Within r2SCAN, the (112) surface of ThGeO4 (I41/a) is found to have a γ_surf of 1.19 J m-2.
Within r2SCAN, tetragonal Pr2CuGa7 (112) (P4mm, tetragonal) is found to have a γ_surf of 0.84 J m-2.
Within r²SCAN+rVV10, orthorhombic LaAsS (101) (Pnma, orthorhombic) is found to have a γ_surf of 0.78 J m-2.
The (010) surface of LiHgI3 (Cmc21) was studied in r²SCAN+rVV10, where its γ_surf equals 0.10 J m-2.
rhombohedral Ta6WFe6 (10-11) (R-3m, rhombohedral) was studied in r2SCAN, where its γ_surf equals 3.01 J m-2.
Within r2SCAN, monoclinic Ca3HfZr2N6 (100) (C2/m, monoclinic) (terminated by N over CaZr, N, N and CaHf) is found to have a γ_surf of 1.06 J m-2.
Within r²SCAN+SOC, the (110) surface of HfTi4C5 (C2/m) (8.8 Å film) (remark: doubtful: it includes the strain energy of another functional's geometry) is found to have a γ_surf of 3.71 J m-2.
Within HSEsol, cubic Sc2Rh6B (111) (Fm-3m, cubic) (9.1 Å thin film) (remark: doubtful: it includes the strain energy of another functional's geometry) is found to have a γ_surf of 2.44 J m-2.